Q: What does r²SCAN give for Mg₂AuZn (space group Fm3̄m)?
A: The mean Mg Bader volume is 5.9 Å^3, the mean Au Bader volume is 34.2 Å^3 and the mean Zn Bader volume is 23.1 Å^3.

Q: What does r²SCAN give for Zr₂CN (space group R3̄m)?
A: The mean Zr Bader volume is 11.4 Å^3, the mean C Bader volume is 14.3 Å^3 and the mean N Bader volume is 13.2 Å^3.

Task: estimate the r2SCAN+U result for Cs₃SrV₂F₉ (space group P3̄m1).
Answer: mean Cs Bader volume 30.8 Å^3, mean Sr Bader volume 16.1 Å^3, mean V Bader volume 10.5 Å^3 and mean F Bader volume 14.5 Å^3

Task: estimate the r²SCAN result for WMo₂ (space group I4/mmm).
Answer: mean W Bader volume 16.6 Å^3 and mean Mo Bader volume 15.3 Å^3

Task: estimate the r2SCAN+rVV10 result for CsInSnCl₆ (space group P312).
Answer: mean Cs Bader volume 39.4 Å^3, mean In Bader volume 13.6 Å^3, mean Sn Bader volume 22.8 Å^3 and mean Cl Bader volume 34.3 Å^3

Q: What does r²SCAN give for HfP (hafnium phosphide) (space group R3m)?
A: The mean Hf Bader volume is 13.6 Å^3 and the mean P Bader volume is 22.4 Å^3.

Q: What does r²SCAN give for SrNi₄B (space group P6/mmm)?
A: The mean Sr Bader volume is 15.8 Å^3, the mean Ni Bader volume is 13.4 Å^3 and the mean B Bader volume is 8.0 Å^3.

Task: estimate the r²SCAN result for AgPd₂O₃ (space group P3̄m1).
Answer: mean Ag Bader volume 18.5 Å^3, mean Pd Bader volume 13.2 Å^3 and mean O Bader volume 11.7 Å^3

Q: What does r²SCAN give for PtAgZn6 (space group P-6m2)?
A: The mean Pt Bader volume is 20.7 Å^3, the mean Ag Bader volume is 17.4 Å^3 and the mean Zn Bader volume is 12.7 Å^3.

Task: estimate the r²SCAN result for Ag₂Ga₃Al₄ (space group C2/m).
Answer: mean Ag Bader volume 19.5 Å^3, mean Ga Bader volume 18.2 Å^3 and mean Al Bader volume 14.0 Å^3

Task: estimate the r²SCAN result for Ba₂Sr₃Mg₄ (space group P3̄m1).
Answer: mean Ba Bader volume 38.0 Å^3, mean Sr Bader volume 29.0 Å^3 and mean Mg Bader volume 52.6 Å^3

Q: What does r²SCAN give for LaAg8Sn3 (space group P3m1)?
A: The mean La Bader volume is 22.3 Å^3, the mean Ag Bader volume is 19.2 Å^3 and the mean Sn Bader volume is 25.6 Å^3.

Q: What does r²SCAN give for cubic yttrium trihydride?
A: The mean Y Bader volume is 13.3 Å^3 and the mean H Bader volume is 7.0 Å^3.

Q: What does r²SCAN give for NbCoCuGa (space group F-43m)?
A: The mean Nb Bader volume is 13.6 Å^3, the mean Co Bader volume is 13.7 Å^3, the mean Cu Bader volume is 12.4 Å^3 and the mean Ga Bader volume is 13.6 Å^3.

Q: What does r2SCAN+rVV10 give for CaMg₂At₆ (space group C2/m)?
A: The mean Ca Bader volume is 14.7 Å^3, the mean Mg Bader volume is 7.1 Å^3 and the mean At Bader volume is 54.2 Å^3.

Task: estimate the r²SCAN result for Pd₅AlSn (space group P4/mmm).
Answer: mean Pd Bader volume 18.2 Å^3, mean Al Bader volume 5.7 Å^3 and mean Sn Bader volume 15.7 Å^3

Q: What does r²SCAN give for Sc₃Mg₂Al (space group P4/mmm)?
A: The mean Sc Bader volume is 16.1 Å^3, the mean Mg Bader volume is 24.5 Å^3 and the mean Al Bader volume is 33.6 Å^3.

Q: What does r2SCAN+rVV10 give for Sr₄PdBi₈ (space group Pmm2)?
A: The mean Sr Bader volume is 20.8 Å^3, the mean Pd Bader volume is 23.7 Å^3 and the mean Bi Bader volume is 38.5 Å^3.

Task: estimate the r²SCAN result for Na₂HP₃O₉ (space group P1̄).
Answer: mean Na Bader volume 8.5 Å^3, mean H Bader volume 1.1 Å^3, mean P Bader volume 3.0 Å^3 and mean O Bader volume 17.3 Å^3

Task: estimate the r²SCAN result for ZnAl2 (space group Pnma).
Answer: mean Zn Bader volume 17.0 Å^3 and mean Al Bader volume 14.9 Å^3

Q: What does r2SCAN+U give for Ce(HCO2)3 (space group R3m)?
A: The mean Ce Bader volume is 17.4 Å^3, the mean H Bader volume is 4.8 Å^3, the mean C Bader volume is 5.9 Å^3 and the mean O Bader volume is 14.4 Å^3.

Task: estimate the r²SCAN result for Sm3Cu4Ge4 (space group Immm).
Answer: mean Sm Bader volume 18.2 Å^3, mean Cu Bader volume 14.8 Å^3 and mean Ge Bader volume 21.6 Å^3

Task: estimate the r²SCAN result for CmCO (space group C2/m).
Answer: mean Bader volume per curium atom 17.7 Å^3, mean C Bader volume 15.0 Å^3 and mean O Bader volume 13.6 Å^3

Task: estimate the r2SCAN+rVV10 result for Ba₈Rh₂Pt (space group C2/m).
Answer: mean Ba Bader volume 47.5 Å^3, mean Rh Bader volume 42.0 Å^3 and mean Pt Bader volume 45.4 Å^3